Calculated properties

crystal & symmetry & functional & result \\
\hline
Zn2CrV3O8 & R-3, No. 148 & r²SCAN+U & vibrational Helmholtz energy A_vib at 50 K 71 meV atom⁻¹; vibrational Helmholtz energy A_vib at 100 K 70 meV atom⁻¹; vibrational Helmholtz energy A_vib at 200 K 64 meV atom⁻¹; vibrational Helmholtz energy A_vib at 298 K 50 meV atom⁻¹; vibrational Helmholtz energy A_vib at 600 K -26 meV atom⁻¹; vibrational Helmholtz energy A_vib at 1000 K -182 meV atom⁻¹ \\
hexagonal La2O3 & - & r2SCAN meta-GGA & vibrational Helmholtz energy A_vib at 50 K 47 meV atom⁻¹; vibrational Helmholtz energy A_vib at 100 K 44 meV atom⁻¹; vibrational Helmholtz energy A_vib at 200 K 30 meV atom⁻¹; vibrational Helmholtz energy A_vib at 298 K 7 meV atom⁻¹; vibrational Helmholtz energy A_vib at 600 K -103 meV atom⁻¹; vibrational Helmholtz energy A_vib at 1000 K -306 meV atom⁻¹ \\
SrNiIn4 & Cmcm, No. 63 & r2SCAN meta-GGA & vibrational Helmholtz energy A_vib at 50 K 19 meV atom⁻¹; vibrational Helmholtz energy A_vib at 100 K 12 meV atom⁻¹; vibrational Helmholtz energy A_vib at 200 K -16 meV atom⁻¹; vibrational Helmholtz energy A_vib at 298 K -56 meV atom⁻¹; vibrational Helmholtz energy A_vib at 600 K -223 meV atom⁻¹; vibrational Helmholtz energy A_vib at 1000 K -504 meV atom⁻¹ \\
HgCdTeSe & R3m, No. 160 & r²SCAN+rVV10 & vibrational Helmholtz energy A_vib at 50 K 15 meV atom⁻¹; vibrational Helmholtz energy A_vib at 100 K 5 meV atom⁻¹; vibrational Helmholtz energy A_vib at 200 K -29 meV atom⁻¹; vibrational Helmholtz energy A_vib at 298 K -76 meV atom⁻¹; vibrational Helmholtz energy A_vib at 600 K -262 meV atom⁻¹; vibrational Helmholtz energy A_vib at 1000 K -569 meV atom⁻¹ \\
MgPdO3 & R3c, No. 161 & r2SCAN meta-GGA & vibrational Helmholtz energy A_vib at 50 K 76 meV atom⁻¹; vibrational Helmholtz energy A_vib at 100 K 75 meV atom⁻¹; vibrational Helmholtz energy A_vib at 200 K 70 meV atom⁻¹; vibrational Helmholtz energy A_vib at 298 K 58 meV atom⁻¹; vibrational Helmholtz energy A_vib at 600 K -12 meV atom⁻¹; vibrational Helmholtz energy A_vib at 1000 K -160 meV atom⁻¹ \\
CaNi2O3(O2) & Pmmn, No. 59 & r²SCAN+U & vibrational Helmholtz energy A_vib at 50 K 69 meV atom⁻¹; vibrational Helmholtz energy A_vib at 100 K 68 meV atom⁻¹; vibrational Helmholtz energy A_vib at 200 K 60 meV atom⁻¹; vibrational Helmholtz energy A_vib at 298 K 45 meV atom⁻¹; vibrational Helmholtz energy A_vib at 600 K -37 meV atom⁻¹; vibrational Helmholtz energy A_vib at 1000 K -200 meV atom⁻¹ \\
ν-NdBO3 & - & r2SCAN meta-GGA & vibrational Helmholtz energy A_vib at 50 K 92 meV atom⁻¹; vibrational Helmholtz energy A_vib at 100 K 90 meV atom⁻¹; vibrational Helmholtz energy A_vib at 200 K 82 meV atom⁻¹; vibrational Helmholtz energy A_vib at 298 K 67 meV atom⁻¹; vibrational Helmholtz energy A_vib at 600 K -11 meV atom⁻¹; vibrational Helmholtz energy A_vib at 1000 K -165 meV atom⁻¹ \\
CuScZrS4 & Imma & r2SCAN meta-GGA & vibrational Helmholtz energy A_vib at 50 K 39 meV atom⁻¹; vibrational Helmholtz energy A_vib at 100 K 37 meV atom⁻¹; vibrational Helmholtz energy A_vib at 200 K 22 meV atom⁻¹; vibrational Helmholtz energy A_vib at 600 K -120 meV atom⁻¹; vibrational Helmholtz energy A_vib at 1000 K -333 meV atom⁻¹ \\
CuAu-type CuInS2 & - & r2SCAN meta-GGA & vibrational Helmholtz energy A_vib at 50 K 34 meV atom⁻¹; vibrational Helmholtz energy A_vib at 100 K 30 meV atom⁻¹; vibrational Helmholtz energy A_vib at 200 K 11 meV atom⁻¹; vibrational Helmholtz energy A_vib at 298 K -19 meV atom⁻¹; vibrational Helmholtz energy A_vib at 600 K -152 meV atom⁻¹; vibrational Helmholtz energy A_vib at 1000 K -387 meV atom⁻¹ \\
Al4C2SeS & I-4, No. 82 & r2SCAN meta-GGA & vibrational Helmholtz energy A_vib at 50 K 71 meV atom⁻¹; vibrational Helmholtz energy A_vib at 100 K 70 meV atom⁻¹; vibrational Helmholtz energy A_vib at 200 K 63 meV atom⁻¹; vibrational Helmholtz energy A_vib at 298 K 48 meV atom⁻¹; vibrational Helmholtz energy A_vib at 600 K -31 meV atom⁻¹; vibrational Helmholtz energy A_vib at 1000 K -192 meV atom⁻¹ \\
Ca2N2F & C2/c, No. 15 & r2SCAN meta-GGA & vibrational Helmholtz energy A_vib at 50 K 62 meV atom⁻¹; vibrational Helmholtz energy A_vib at 100 K 60 meV atom⁻¹; vibrational Helmholtz energy A_vib at 200 K 51 meV atom⁻¹; vibrational Helmholtz energy A_vib at 298 K 33 meV atom⁻¹; vibrational Helmholtz energy A_vib at 600 K -59 meV atom⁻¹; vibrational Helmholtz energy A_vib at 1000 K -236 meV atom⁻¹ \\
half-Heusler CePtBi & - & r²SCAN+rVV10 & vibrational Helmholtz energy A_vib at 50 K 17 meV atom⁻¹; vibrational Helmholtz energy A_vib at 100 K 9 meV atom⁻¹; vibrational Helmholtz energy A_vib at 200 K -21 meV atom⁻¹; vibrational Helmholtz energy A_vib at 298 K -63 meV atom⁻¹; vibrational Helmholtz energy A_vib at 600 K -237 meV atom⁻¹; vibrational Helmholtz energy A_vib at 1000 K -527 meV atom⁻¹ \\
Ba4NdMn3O12 & R-3m, No. 166 & r²SCAN+U & vibrational Helmholtz energy A_vib at 50 K 54 meV atom⁻¹; vibrational Helmholtz energy A_vib at 100 K 51 meV atom⁻¹; vibrational Helmholtz energy A_vib at 200 K 37 meV atom⁻¹; vibrational Helmholtz energy A_vib at 298 K 15 meV atom⁻¹; vibrational Helmholtz energy A_vib at 600 K -91 meV atom⁻¹; vibrational Helmholtz energy A_vib at 1000 K -289 meV atom⁻¹ \\
NiS2O6F2 & P-3, No. 147 & r²SCAN+U+rVV10 & vibrational Helmholtz energy A_vib at 50 K 94 meV atom⁻¹; vibrational Helmholtz energy A_vib at 100 K 92 meV atom⁻¹; vibrational Helmholtz energy A_vib at 200 K 83 meV atom⁻¹; vibrational Helmholtz energy A_vib at 298 K 68 meV atom⁻¹; vibrational Helmholtz energy A_vib at 600 K -11 meV atom⁻¹; vibrational Helmholtz energy A_vib at 1000 K -165 meV atom⁻¹ \\
SrFe2OS2 & Pmmn & r2SCAN meta-GGA & vibrational Helmholtz energy A_vib at 50 K 42 meV atom⁻¹; vibrational Helmholtz energy A_vib at 100 K 39 meV atom⁻¹; vibrational Helmholtz energy A_vib at 200 K 24 meV atom⁻¹; vibrational Helmholtz energy A_vib at 298 K -1 meV atom⁻¹; vibrational Helmholtz energy A_vib at 600 K -118 meV atom⁻¹; vibrational Helmholtz energy A_vib at 1000 K -332 meV atom⁻¹ \\
rhombohedral ErOF & - & r2SCAN meta-GGA & vibrational Helmholtz energy A_vib at 50 K 55 meV atom⁻¹; vibrational Helmholtz energy A_vib at 100 K 53 meV atom⁻¹; vibrational Helmholtz energy A_vib at 200 K 42 meV atom⁻¹; vibrational Helmholtz energy A_vib at 298 K 23 meV atom⁻¹; vibrational Helmholtz energy A_vib at 600 K -74 meV atom⁻¹; vibrational Helmholtz energy A_vib at 1000 K -260 meV atom⁻¹ \\